With DFT-LDA, we obtain for Au2SrSnO4 in P-3m1 a cell volume (Z = 1) of 131.9 Å³ and a volume per atom of 16.48 Å³.
With rigid-ion Morse (force field), we obtain for ordered Ge0.25Si0.75O2 in C2 a volume of the conventional unit cell of 347.8 Å³ and a number of atoms in the cell of 24.
Calculations on CdCo2O3 in Cm with DFT (PBE) yield a unit cell volume (24 atoms) of 320.7 Å³.
Calculations on LiGaSn7 in P-43m with r2SCAN+rVV10 yield a conventional cell volume of 271.0 Å³ and a number of formula units Z of 1.
With DFT (PBEsol), we obtain for Ca4MgTe2S3 in Imm2 a unit-cell volume of 498.7 Å³ and a number of atoms in the cell of 20.
Calculations on ordered Zn1.5Cd0.5GaNO2 in P1 with PET-MAD-S 1.6 (machine-learned potential) yield a cell volume of 147.7 Å³ and a number of atoms in the cell of 12.
With revPBE+D3(BJ), we obtain for rock-salt SrO a volume of the unit cell (8 atoms) of 136.8 Å³.
With PBE+U, we obtain for CuCrO2 in R-3m a unit-cell volume (hexagonal axes) of 136.4 Å³ and a number of atoms in the cell of 12.
Calculations on Tl2MnSnS4 in I-42m with MACE-MPA-0 (machine-learned potential) yield a conventional cell volume of 428.4 Å³ and a number of formula units Z of 2.
Calculations on LuCuAuIn in F-43m with r2SCAN meta-GGA yield a unit cell volume of 300.9 Å³ and a number of formula units Z of 4.
Calculations on CsLa3SnTe3 in R3m with r2SCAN meta-GGA yield a unit cell volume (hexagonal axes, 24 atoms) of 954.5 Å³ and a volume per atom of 39.77 Å³.
With HSE06 hybrid DFT, we obtain for Ba2Ag3PdZn4 in C222 a volume of the conventional unit cell (20 atoms) of 470.1 Å³ and a volume per atom of 23.51 Å³.
Calculations on YSc2In2N5 in I4/mmm with DFT (PBEsol) yield a unit cell volume of 248.7 Å³ and a number of formula units Z of 2.
With r2SCAN+D4, we obtain for ordered AlTe0.5Se0.25S0.25 in P3m1 a unit-cell volume of 219.3 Å³ and a number of atoms in the cell of 8.
With r2SCAN meta-GGA, we obtain for Mn4Co4BeAl5 in Cmmm a unit cell volume of 336.8 Å³ and a number of atoms in the cell of 28.
With r2SCAN meta-GGA, we obtain for NbW2 in Fd-3m a unit cell volume (24 atoms) of 419.2 Å³.
With r2SCAN+SOC, we obtain for Li3Au in Fm-3m a volume of the conventional unit cell (Z = 4) of 242.7 Å³.
With r2SCAN meta-GGA, we obtain for Ga2Al2N3Sb in Pm a cell volume V (8 atoms) of 118.9 Å³.
Calculations on Cs6K4AgAuBi4 in C2/m with r2SCAN meta-GGA yield a unit cell volume of 1396 Å³ and a number of formula units Z of 2.
Calculations on EuMg2AgSi in I4mm with optPBE-vdW yield a unit cell volume of 228.5 Å³, a number of formula units Z of 2 and a volume per atom of 22.85 Å³.
With r2SCAN meta-GGA, we obtain for Ga3Rh5O12 in C2/c a unit-cell volume (80 atoms) of 878.4 Å³.
Calculations on Co2Pt8ZnCd in I4/mmm with MACE-MPA-0 (machine-learned potential) yield a unit cell volume of 360.8 Å³, a number of formula units Z of 2 and a volume per atom of 15.03 Å³.
With r2SCAN+U, we obtain for Cs2PuO2F4 in C2/m a conventional cell volume (Z = 2) of 364.5 Å³.
With r2SCAN+rVV10, we obtain for BeHF in Cmc21 a unit cell volume (Z = 4) of 104.3 Å³.
With r2SCAN+rVV10, we obtain for SnSiTe2 in Cm a unit-cell volume (8 atoms) of 227.5 Å³.
With MACE-MPA-0 (machine-learned potential), we obtain for Ti2Au3 in C2/m a unit-cell volume (10 atoms) of 172.4 Å³ and a volume per atom of 17.24 Å³.
With DFT (PBEsol), we obtain for Cr4HfSe8 in P-3m1 a cell volume of 253.4 Å³, a number of atoms in the cell of 13 and a volume per atom of 19.49 Å³.
With PET-OMAD-S (machine-learned potential), we obtain for KBaHgAs in F-43m a unit cell volume (Z = 4) of 492.8 Å³ and a volume per atom of 30.80 Å³.
Calculations on Cd6Ni in R-3 with DFT (PBEsol) yield a unit cell volume (hexagonal axes) of 388.1 Å³ and a number of formula units Z of 3.
With r2SCAN meta-GGA, we obtain for N-Nb2O5 a conventional cell volume of 1584 Å³ and a number of atoms in the cell of 112.
With r2SCAN meta-GGA, we obtain for Ag2Al2STe3 in P1 a cell volume V of 224.2 Å³, a number of formula units Z of 1 and a volume per atom of 28.03 Å³.
With GFN1-xTB (tight binding), we obtain for zinc-blende GaN in F-43m a volume of the unit cell (8 atoms) of 103.3 Å³.